First-principles data

## monoclinic LaO4P
r2SCAN results
ΔE_f: -3.3 eV per atom
measured: formation enthalpy -1912.5 kJ/mol, or -3.3036 eV/atom (monoclinic, 298 K)

## F6PbSi (space group F-43m)
PBE results
ΔE_f: -2.9 eV per atom

## LiS2Sm (space group R-3m)
r²SCAN+rVV10 results
ΔE_f: -2.1 eV per atom

## Mn2NiO6W (space group R3)
r²SCAN+U results
ΔE_f: -2.0 eV per atom

## AcFTe (space group P-6m2)
r²SCAN+rVV10 results
ΔE_f: -3.2 eV per atom

## CeCuNSe (space group P4/nmm)
r²SCAN+rVV10 results
ΔE_f: -1.3 eV per atom

## HfNbOs2 (space group Fm-3m)
r2SCAN results
ΔE_f: -0.4 eV per atom

## SrHgP2S6 (space group P312)
r²SCAN+rVV10 results
ΔE_f: -0.7 eV per atom